DFT results

According to DFT (PBEsol), the chromium thorium nitride CrTh2N4 (I4/mmm) has a volume of the conventional unit cell (14 atoms) of 175.1 Å³ and a volume per atom of 12.51 Å³.
At the PBE+D3(BJ) level, antimony sulphoiodide (Pnma) shows a cell volume of 345.6 Å³, a number of atoms in the cell of 12 and a volume per atom of 28.80 Å³.
At the DFT (PBE) level, monoclinic hafnium(IV) oxide (P2_1/c) shows a volume of the unit cell (12 atoms) of 141.4 Å³.
According to r²SCAN+rVV10, MgHgZn2Se4 (I-42m) has a unit cell volume of 397.0 Å³, a number of atoms in the cell of 16 and a volume per atom of 24.81 Å³.
According to SevenNet-0 (machine-learned potential), MgGa2 (R-3m) has a unit cell volume (hexagonal axes) of 196.8 Å³, a number of atoms in the cell of 9 and a volume per atom of 21.86 Å³.
According to r²SCANh, ordered Mg0.75Zn0.25Se (Pmn2_1) has a volume of the conventional unit cell (16 atoms) of 405.8 Å³.
According to r2SCAN meta-GGA, Au2Pb3 intermetallic (P6_3/mmc) has a unit cell volume of 270.9 Å³, a number of formula units Z of 2 and a volume per atom of 27.09 Å³.
According to DFT (PBE), the strontium cobalt phosphide SrCo2P4 (Fddd) has a unit cell volume of 929.6 Å³, a number of atoms in the cell of 56 and a volume per atom of 16.60 Å³.
At the PET-OMAD-S (machine-learned potential) level, Mg2Zn2SeTe3 (R3m) shows a unit cell volume (hexagonal axes) of 691.1 Å³, a number of formula units Z of 3 and a volume per atom of 28.80 Å³.
According to r²SCAN+D4, anhydrous lithium hydroxide (P4/nmm) has a unit cell volume of 51.54 Å³ and a number of atoms in the cell of 6.
According to r2SCAN meta-GGA, RaAs2O6 (Fd-3m) has a unit cell volume of 871.9 Å³ and a number of atoms in the cell of 72.
According to r²SCAN+rVV10, dolomite calcium magnesium dicarbonate has a volume of the conventional unit cell (hexagonal axes) of 314.1 Å³ and a number of atoms in the cell of 30.
At the vdW-DF3-opt1 level, CaMgSc4In6 intermetallic (C2/m) shows a volume of the unit cell (24 atoms) of 542.7 Å³.
At the rVV10 level, CS14 (R-3m) shows a volume of the conventional unit cell (hexagonal axes) of 1143 Å³ and a number of formula units Z of 3.
At the TPSS level, BaCa2NP (P4/mmm) shows a volume of the conventional unit cell (5 atoms) of 124.0 Å³.
At the PET-MAD-S 1.6 (machine-learned potential) level, TaTi2C3 (P-3m1) shows a volume of the unit cell of 63.06 Å³ and a number of atoms in the cell of 6.
At the r2SCAN meta-GGA level, the silver iridium oxide Ag2IrO4 (C2/m) shows a unit cell volume of 178.1 Å³, a number of atoms in the cell of 14 and a volume per atom of 12.72 Å³.
According to r2SCAN meta-GGA, the nickel copper zinc nitride Ni6CuZnN2 (Pm-3m) has a cell volume (Z = 4) of 409.2 Å³.
At the HSE06 hybrid DFT level, In2B2NAs3 (Amm2) (remark: doubtful: it relaxed to a cell whose proportions differ from the given one's by over 8%) shows a volume of the unit cell (Z = 2) of 300.0 Å³ and a volume per atom of 18.75 Å³.
According to PET-OMat-S (machine-learned potential), AlIr intermetallic (R-3m) has a unit cell volume (hexagonal axes) of 86.54 Å³, a number of formula units Z of 3 and a volume per atom of 14.42 Å³.
At the r2SCAN meta-GGA level, Au3SbS3 (R3c) shows a volume of the unit cell (hexagonal axes) of 962.6 Å³ and a number of atoms in the cell of 42.
At the MACE-MPA-0 (machine-learned potential) level, Ni2OS (P3m1) shows a unit cell volume of 62.29 Å³ and a number of atoms in the cell of 4.
At the r²SCANh level, Ag2CdSiO4 (I-4) shows a unit cell volume (Z = 2) of 212.0 Å³ and a volume per atom of 13.25 Å³.
At the MACE-MPA-0 (machine-learned potential) level, CaSnCl6 (P312) shows a volume of the conventional unit cell (8 atoms) of 224.0 Å³.
At the optB88-vdW level, the cadmium zinc sulfide CdZnS2 (P-3m1) shows a conventional cell volume of 175.6 Å³ and a number of formula units Z of 2.
At the rev-vdW-DF2 level, PtPd3Te2Se6 (P1) shows a unit cell volume of 256.1 Å³, a number of formula units Z of 1 and a volume per atom of 21.34 Å³.
At the DFT (PBEsol) level, the gallium yttrium nitride Ga2Y3N5 (R3m) shows a unit cell volume (hexagonal axes) of 458.4 Å³ and a number of formula units Z of 3.
According to r2SCAN meta-GGA, Cr3Pt intermetallic (Pm-3n) has a cell volume V (8 atoms) of 111.6 Å³.
According to r²SCAN+rVV10, cristobalite-type boron arsenate has a cell volume V (Z = 2) of 133.9 Å³.
According to HSE06 hybrid DFT, Cs4Si2As3P (Cm) has a cell volume V of 714.7 Å³ and a number of formula units Z of 2.
At the MACE-MPA-0 (machine-learned potential) level, Pt4Ag4MgPb3 intermetallic (Pmm2) shows a volume of the unit cell (12 atoms) of 243.7 Å³ and a volume per atom of 20.31 Å³.
At the optB88-vdW level, PdTe2 (P-3m1) shows a unit cell volume of 76.17 Å³, a number of atoms in the cell of 3 and a volume per atom of 25.39 Å³.